When orthorhombic Sn₂PtLa in No. 71 is calculated with r²SCAN+rVV10, the total magnetic moment is 0.00 μB/formula unit.

When triclinic Sn₂VBaF₈ in No. 2 is calculated with HSE, the total magnetic moment is 3.0 μB/formula unit.

We ran vdW-DF-cx on trigonal AuLaI in No. 164 and found that its total magnetic moment is 0.00 μB/formula unit.

We ran B3LYP on cubic Mg₂₆PbSe₂₇ in No. 225 and found that its total magnetic moment is 0.00 μB/formula unit.

We ran GGA-PBEsol on cubic WHfEuKO₆ in No. 216 (remark: another spin order may be lower) and found that its total magnetic moment is 6.87 μB/formula unit.

We ran r²SCAN on Cs2AgSnAs2Cl in I-4m2 and found that its total magnetic moment is 0.00 μB/formula unit.

When Tl2HgBr4 in Pbam is calculated with r²SCAN+rVV10, the total magnetic moment is 0.00 μB/formula unit.

We ran r²SCAN+rVV10 on HfNiAs2 in P-3m1 and found that its total magnetic moment is 0.00 μB/formula unit.